Crystal & Symmetry & Case & Functional & Electronic heat capacity coefficient γ [mJ/(mol K²)] \\
\hline
corundum-type V2O3 & R-3c & - & PBEsol+DMFT & 78.00 \\
HfCo2Ga5 & I4/mmm & (100) surface, 3.9 Å film & PBEsol+DMFT & 76.648 \\
Al1 Fe1 Mn2 Ta2 & Cmcm & - & PBEsol+DMFT & 62.94 \\
S5 Te3 Ti1 V3 & P3m1 & - & PBEsol+DMFT & 67.27 \\
Mn5 Pd1 & Pmmm & - & PBEsol+DMFT & 27.708 \\
MgCuCd2Se4 & I-42m & - & PBEsol+DMFT & 11.656 \\
Co3 W1 & P4/mmm & - & PBEsol+DMFT & 46.32 \\
Al1 Co4 Pt4 & I4/mmm & - & PBEsol+DMFT & 130.95 \\